Computed values

r2SCAN predicts that orthorhombic Nb12IrSn3 (space group Pmmm) has a L* of 83, a CIELAB a* of 0.00, a b* value of 4 and a CIELAB chroma C* of 4.
r2SCAN predicts that trigonal Ca2Mg(CO3)3 (space group P31c) has a r2SCAN band gap without spin-orbit coupling of 5.36 eV.
r2SCAN predicts that monoclinic V2Mo3Al (space group C2/m) has an electric field gradient (EFG) Vzz at aluminum nuclei of 0.76 ×10²¹ V/m², a quadrupole asymmetry parameter for aluminum of 0.29, a magnitude of e²qQ/h at the Al site of 2.70 MHz and a highest ν_NQR(Al) of 0.796 MHz.
r2SCAN gives YNbRh2Sb2 (space group Pmn21) (remark: signs depend on the cell's orientation) an ionic contribution to the clamped EO tensor element r23 of -0.83 pm/V, an ionic contribution to the clamped EO tensor element r42 of -0.82 pm/V, an ionic contribution to the clamped EO tensor element r33 of -0.03 pm/V, an ionic contribution to the clamped EO tensor element r13 of 1.02 pm/V and an ionic contribution to the clamped EO tensor element r51 of 0.95 pm/V.
r2SCAN predicts that ullmannite (NiSbS) has a wavelength at the reflectance minimum of 530 nm and a minimum reflectance of the dip of 43 %.
PBEsol predicts that KHg2InSe4 (space group I222) has a polycrystalline shear wave velocity of 1.236 km/s and a θD from elastic constants of 132.1 K.
r2SCAN+rVV10 gives the indium monotelluride (100) [Fm-3m]/AlInP2 (001) [P-4m2] [zincblende (100)] interface, lattice match 2 (remark: this method failed a lab check: work of separation) an ideal work of separation of 1.07 J/m².
r2SCAN gives tetragonal La2Zn4In3Al (space group P-4m2) a mean atoms-in-molecules (AIM) charge on La of 1.44 e, a mean atoms-in-molecules (AIM) charge on Zn of -0.47 e, a mean atoms-in-molecules (AIM) charge on In of -0.45 e and a mean atoms-in-molecules (AIM) charge on Al of 0.35 e.
r2SCAN gives MgSbTe2Br (space group C2/m) a theoretical E_gap of 1.5 eV.
r2SCAN predicts that crystalline Mo3Pt on an a-HfO2 substrate, with 7 O/nm² at the interface (remark: a learned potential made the glass) has a Φm of the separated electrode of 5.471 eV and an unrelaxed work of adhesion of 2.386 J/m².
r2SCAN gives CuIn2GeO6 (space group P1) an effective mass of holes at 11° to the ac-plane normal of 5.7 mₑ, a hole effective mass mh* at 16° to the [1−1−1] axis of 14 mₑ and a m* of holes at 23° from the a-axis of 19 mₑ.
r2SCAN gives triclinic CuPtF6 (space group P-1) a theoretical largest Eg near the Fermi energy of 1.040 eV and a theoretical occupied-unoccupied gap of 0.861 eV.